When SrFe2(P2O7)2 (#2) is calculated with r2SCAN+U and HSE06, the highest polar longitudinal frequency is 1276 cm-1.